DFT results

AlInS3 in Cmc21
functional: MACE-MPA-0+D3(BJ) (machine-learned potential)
cell volume V: 434.4 Å³
number of formula units Z: 4
volume per atom: 21.72 Å³

Sn6AlGaN2 in Amm2
functional: SevenNet-0 (machine-learned potential)
remark: doubtful: it relaxed to a cell whose proportions differ from the given one's by over 8%
cell volume V: 423.1 Å³
number of atoms in the cell: 20

SnGeSiC in Pmn21
functional: r2SCAN meta-GGA
cell volume V: 135.4 Å³
number of atoms in the cell: 8

NbTaSnO6 in Cc
functional: r2SCAN meta-GGA
cell volume V (Z = 4): 468.0 Å³

ullmannite-type IrSbSe
functional: SCAN
cell volume V: 237.4 Å³
number of atoms in the cell: 12

SnZrF6 in R-3
functional: r2SCAN meta-GGA
cell volume V (hexagonal axes): 492.2 Å³
number of formula units Z: 3
volume per atom: 20.51 Å³

VZnO3 in Cmcm
functional: HISS
cell volume V: 275.2 Å³
number of atoms in the cell: 20

Ga2CaSiN4 in Pmn21
functional: DFT (PBE)
cell volume V (Z = 2): 196.0 Å³

AmNp2O6 in P-3m1
functional: r2SCAN+U
cell volume V (Z = 1): 119.2 Å³
volume per atom: 13.25 Å³

fluorite-type NbH2 in Fm-3m
functional: PW91
cell volume V: 94.90 Å³
number of atoms in the cell: 12

PdNbTiHf in Cmm2
functional: r2SCAN meta-GGA
cell volume V: 141.2 Å³
number of atoms in the cell: 8

SbSF in Cc
functional: r2SCAN+D4
cell volume V: 505.0 Å³
number of atoms in the cell: 24

In4NPAs2 in Cm
functional: PET-OMat-S (machine-learned potential)
cell volume V (16 atoms): 398.3 Å³

ThYLa2N4 in R-3m
functional: DFT (PBEsol)
cell volume V (hexagonal axes, 24 atoms): 404.2 Å³

Sr2CaZr3N6 in C2/m
functional: PET-OMat-S (machine-learned potential)
cell volume V: 343.9 Å³
number of formula units Z: 2

Cu23Sc6 in Fm-3m
functional: r2SCAN meta-GGA
cell volume V: 1603 Å³
number of formula units Z: 4
volume per atom: 13.82 Å³

Y2PdGa in Amm2
functional: OFR2
cell volume V (Z = 2): 179.6 Å³
volume per atom: 22.45 Å³

TiPbO3 in P4mm
functional: DFT-LDA
cell volume V (Z = 1): 60.25 Å³
volume per atom: 12.05 Å³

PtYB in P213
functional: DFT (PBE)
cell volume V (12 atoms): 200.6 Å³

Ga3PtNi2 in Cmmm
functional: r2SCAN meta-GGA
cell volume V: 181.6 Å³
number of atoms in the cell: 12

LaPd5 in P6/mmm
functional: DFT (PBEsol)
cell volume V (6 atoms): 107.4 Å³
volume per atom: 17.91 Å³

Sn3Ge3Se2Te4 in Cm
functional: rev-vdW-DF2
cell volume V (24 atoms): 682.8 Å³

Cu3Hg2 in C2/m
functional: BEEF-vdW
cell volume V: 168.8 Å³
number of atoms in the cell: 10
volume per atom: 16.88 Å³

LiAg7 in Fm-3m
functional: RPBE
cell volume V (Z = 4): 586.4 Å³